DFT results

Formula; Space group; Functional; Conventional cell volume (hexagonal axes) [Å³]; Number of formula units Z
Sn₄PbS₅; R3̄m; DFT-LDA; 701.4; 3